1. YNiSi$_{3}$ (Cmmm, #65): DFT (r2SCAN) energy above hull (E$_{hull}$) 0.0 meV atom⁻¹, cohesive energy per atom 5.26 eV per atom, DOS at the Fermi level 0.24 per eV per atom, Sommerfeld parameter γ from the bare DOS at E$_{F}$ 2.90 mJ/(mol K²), density 4.74 g/cm3
2. LaRh$_{4}$B$_{4}$ (P4$_{2}$/n, #86): DFT (r2SCAN) energy above hull (E$_{hull}$) 19 meV atom⁻¹, cohesive energy per atom 6.26 eV per atom, DOS at the Fermi level 0.28 per eV per atom, Sommerfeld parameter γ from the bare DOS at E$_{F}$ 5.94 mJ/(mol K²), density 8.56 g/cm3
3. Ca$_{3}$Pt$_{9}$SiB$_{2}$ (P-3m1, #164): DFT (r2SCAN) energy above hull (E$_{hull}$) 96 meV atom⁻¹, cohesive energy per atom 5.75 eV per atom, DOS at the Fermi level 0.27 per eV per atom, Sommerfeld parameter γ from the bare DOS at E$_{F}$ 9.6 mJ/(mol K²), density 12.69 g/cm3, ΔE$_{f}$ with SOC -0.747 eV per atom
4. Mg6Zn2Ga (Immm): DFT (r2SCAN) energy above hull (E$_{hull}$) 38 meV atom⁻¹, cohesive energy per atom 1.86 eV per atom, DOS at the Fermi level 0.33 per eV per atom, Sommerfeld parameter γ from the bare DOS at E$_{F}$ 7.02 mJ/(mol K²), density 3.22 g/cm3
5. Rh$_{3}$In$_{2}$Ga (Cmmm, #65): DFT (r2SCAN) energy above hull (E$_{hull}$) 27 meV atom⁻¹, cohesive energy per atom 4.56 eV per atom, DOS at the Fermi level 0.31 per eV per atom, Sommerfeld parameter γ from the bare DOS at E$_{F}$ 4.44 mJ/(mol K²), density 10.85 g/cm3
6. Ba$_{2}$Sc$_{2}$Sb$_{2}$As (I4/mmm, #139): r2SCAN+rVV10 energy above hull (E$_{hull}$) 95 meV atom⁻¹, cohesive energy per atom 4.31 eV per atom, DOS at the Fermi level 0.84 per eV per atom, Sommerfeld parameter γ from the bare DOS at E$_{F}$ 13.86 mJ/(mol K²), density 5.06 g/cm3, ΔE$_{f}$ with SOC -1.233 eV per atom
7. La$_{3}$Pd$_{5}$ (P-62m, #189): DFT (r2SCAN) energy above hull (E$_{hull}$) 6 meV atom⁻¹, cohesive energy per atom 4.91 eV per atom, DOS at the Fermi level 0.39 per eV per atom, Sommerfeld parameter γ from the bare DOS at E$_{F}$ 7.44 mJ/(mol K²), density 8.76 g/cm3
8. AgTe2S4 (C2/m): r2SCAN+rVV10 energy above hull (E$_{hull}$) 133 meV atom⁻¹, cohesive energy per atom 2.83 eV per atom, DOS at the Fermi level 0.03 per eV per atom, Sommerfeld parameter γ from the bare DOS at E$_{F}$ 0.49 mJ/(mol K²), density 4.48 g/cm3, ΔE$_{f}$ with SOC 0.101 eV per atom
9. MnCu$_{5}$Ge$_{2}$ (P4/mmm, #123): DFT (r2SCAN) energy above hull (E$_{hull}$) 57 meV atom⁻¹, cohesive energy per atom 3.79 eV per atom, DOS at the Fermi level 0.29 per eV per atom, Sommerfeld parameter γ from the bare DOS at E$_{F}$ 5.52 mJ/(mol K²), density 8.43 g/cm3
10. La$_{2}$Ir$_{2}$Zn (Immm, #71): DFT (r2SCAN) energy above hull (E$_{hull}$) 11 meV atom⁻¹, cohesive energy per atom 5.44 eV per atom, DOS at the Fermi level 0.65 per eV per atom, Sommerfeld parameter γ from the bare DOS at E$_{F}$ 7.65 mJ/(mol K²), density 10.97 g/cm3, ΔE$_{f}$ with SOC -0.705 eV per atom
11. Ti$_{3}$NiRh$_{2}$Ga$_{3}$ (P-62m, #189): DFT (r2SCAN) energy above hull (E$_{hull}$) 0.0 meV atom⁻¹, cohesive energy per atom 4.98 eV per atom, DOS at the Fermi level 0.21 per eV per atom, Sommerfeld parameter γ from the bare DOS at E$_{F}$ 4.50 mJ/(mol K²), density 7.89 g/cm3
12. SrAgGa$_{2}$Al (I-4m2, #119): DFT (r2SCAN) energy above hull (E$_{hull}$) 0.0 meV atom⁻¹, cohesive energy per atom 3.20 eV per atom, DOS at the Fermi level 0.32 per eV per atom, Sommerfeld parameter γ from the bare DOS at E$_{F}$ 3.80 mJ/(mol K²), density 5.68 g/cm3
13. GdCo$_{4}$B (P6/mmm, #191): DFT (r2SCAN) energy above hull (E$_{hull}$) 44 meV atom⁻¹, cohesive energy per atom 5.05 eV per atom, DOS at the Fermi level 0.57 per eV per atom, Sommerfeld parameter γ from the bare DOS at E$_{F}$ 8.04 mJ/(mol K²), density 8.99 g/cm3
14. NiPd$_{2}$Pt (C2/m, #12): DFT (r2SCAN) energy above hull (E$_{hull}$) 47 meV atom⁻¹, cohesive energy per atom 4.66 eV per atom, DOS at the Fermi level 0.87 per eV per atom, Sommerfeld parameter γ from the bare DOS at E$_{F}$ 8.24 mJ/(mol K²), density 13.68 g/cm3, ΔE$_{f}$ with SOC -0.022 eV per atom
15. LaY$_{3}$Mg$_{4}$ (P4/mmm, #123): DFT (r2SCAN) energy above hull (E$_{hull}$) 6 meV atom⁻¹, cohesive energy per atom 3.00 eV per atom, DOS at the Fermi level 0.96 per eV per atom, Sommerfeld parameter γ from the bare DOS at E$_{F}$ 18.16 mJ/(mol K²), density 3.65 g/cm3
16. Cs3CaCe2S6 (C2/m): r2SCAN+rVV10 energy above hull (E$_{hull}$) 0.0 meV atom⁻¹, cohesive energy per atom 4.69 eV per atom, DOS at the Fermi level 0.90 per eV per atom, Sommerfeld parameter γ from the bare DOS at E$_{F}$ 25.4 mJ/(mol K²), density 4.17 g/cm3
17. Sc$_{2}$Ir$_{6}$B (Fm-3m, #225): DFT (r2SCAN) energy above hull (E$_{hull}$) 0.0 meV atom⁻¹, cohesive energy per atom 7.16 eV per atom, DOS at the Fermi level 0.39 per eV per atom, Sommerfeld parameter γ from the bare DOS at E$_{F}$ 8.19 mJ/(mol K²), density 16.2 g/cm3, ΔE$_{f}$ with SOC -0.799 eV per atom
18. Ca$_{8}$Cu$_{2}$Au (Cm, #8): DFT (r2SCAN) energy above hull (E$_{hull}$) 96 meV atom⁻¹, cohesive energy per atom 2.67 eV per atom, DOS at the Fermi level 0.83 per eV per atom, Sommerfeld parameter γ from the bare DOS at E$_{F}$ 21.6 mJ/(mol K²), density 3.01 g/cm3, ΔE$_{f}$ with SOC -0.137 eV per atom
19. Ni3Ga2Al (P4/mmm): DFT (r2SCAN) energy above hull (E$_{hull}$) 24 meV atom⁻¹, cohesive energy per atom 4.34 eV per atom, DOS at the Fermi level 0.41 per eV per atom, Sommerfeld parameter γ from the bare DOS at E$_{F}$ 5.82 mJ/(mol K²), density 8.00 g/cm3
20. NaTe$_{6}$ (C2/c, #15): r2SCAN+rVV10 energy above hull (E$_{hull}$) 62 meV atom⁻¹, cohesive energy per atom 2.52 eV per atom, DOS at the Fermi level 0.13 per eV per atom, Sommerfeld parameter γ from the bare DOS at E$_{F}$ 2.10 mJ/(mol K²), density 5.63 g/cm3, ΔE$_{f}$ with SOC -0.205 eV per atom
21. La$_{3}$RhGa$_{3}$Ge$_{2}$ (P-62m, #189): DFT (r2SCAN) energy above hull (E$_{hull}$) 59 meV atom⁻¹, cohesive energy per atom 4.56 eV per atom, DOS at the Fermi level 0.41 per eV per atom, Sommerfeld parameter γ from the bare DOS at E$_{F}$ 8.73 mJ/(mol K²), density 7.17 g/cm3
22. Sc$_{8}$As$_{3}$PS$_{3}$ (R-3m, #166): DFT (r2SCAN) energy above hull (E$_{hull}$) 38 meV atom⁻¹, cohesive energy per atom 5.25 eV per atom, DOS at the Fermi level 0.45 per eV per atom, Sommerfeld parameter γ from the bare DOS at E$_{F}$ 15.8 mJ/(mol K²), density 3.94 g/cm3
23. TlSn$_{2}$Te$_{3}$ (Immm, #71): r2SCAN+rVV10 energy above hull (E$_{hull}$) 21 meV atom⁻¹, cohesive energy per atom 3.08 eV per atom, DOS at the Fermi level 0.48 per eV per atom, Sommerfeld parameter γ from the bare DOS at E$_{F}$ 6.84 mJ/(mol K²), density 7.17 g/cm3, ΔE$_{f}$ with SOC -0.264 eV per atom
24. YPd$_{2}$Bi (Pmmn, #59): DFT (r2SCAN) energy above hull (E$_{hull}$) 99 meV atom⁻¹, cohesive energy per atom 4.42 eV per atom, DOS at the Fermi level 0.18 per eV per atom, Sommerfeld parameter γ from the bare DOS at E$_{F}$ 1.68 mJ/(mol K²), density 10.36 g/cm3, ΔE$_{f}$ with SOC -0.731 eV per atom